Simulation summary

Crystal & Space group & System & Theory & Result \\
\hline
Y2Tc3Si & P63/mmc & spin-orbit: if heavy & r²SCAN with the coupling to phonons & Sommerfeld constant from r2SCAN with any spin-orbit coupling correction included 13.35 mJ/(mol K²) \\
tetragonal AuSn$_5$As$_4$ & No. 139 & - & Eliashberg theory (on r²SCAN's linear response, with PBEsol's spin-orbit correction) & Sommerfeld constant from r2SCAN with any spin-orbit coupling correction included 16.58 mJ/(mol K²); anisotropic Eliashberg T$_c$ (r2SCAN, with any spin-orbit correction) 5.6 K; λ 0.83; superconducting T$_c$ within the isotropic approximation to Eliashberg theory 5.1 K; spread of the SC gap Δ(k) over the FS (r2SCAN, incl. any SOC correction) 54 %; r2SCAN London penetration depth λ$_L$ in the clean limit, including any SOC correction 39 nm \\
orthorhombic Ti$_2$VC$_3$ & No. 71 & - & r²SCAN with the coupling to phonons & Sommerfeld constant from r2SCAN with any spin-orbit coupling correction included 7.43 mJ/(mol K²) \\
ZrNbCN & P4/nmm & spin-orbit: if heavy & r²SCAN with the coupling to phonons & Sommerfeld constant from r2SCAN with any spin-orbit coupling correction included 7.27 mJ/(mol K²) \\
rhombohedral Ti$_2$C & No. 166 & spin-orbit: if heavy & r²SCAN with the coupling to phonons & Sommerfeld constant from r2SCAN with any spin-orbit coupling correction included 6.69 mJ/(mol K²) \\
hexagonal Mo$_2$B$_3$ & No. 194 & - & r²SCAN with the coupling to phonons & Sommerfeld constant from r2SCAN with any spin-orbit coupling correction included 9.72 mJ/(mol K²) \\
orthorhombic Sc$_3$CuO & No. 63 & - & r²SCAN with the coupling to phonons & Sommerfeld constant from r2SCAN with any spin-orbit coupling correction included 16.86 mJ/(mol K²) \\
monoclinic Y$_2$Zr$_2$N$_3$ & No. 12 & - & r²SCAN with the coupling to phonons & Sommerfeld constant from r2SCAN with any spin-orbit coupling correction included 7.37 mJ/(mol K²) \\